Computed values

We ran r2SCAN meta-GGA on BiNdSbO$_{4}$I (space group #139) (remark: doubtful: it includes the strain energy of another functional's geometry) and found that its NdBi$_{2}$O$_{4}$I–NdSb$_{2}$O$_{4}$I mixing energy (P4/mmm endmembers as reference) is -19.55 meV/atom.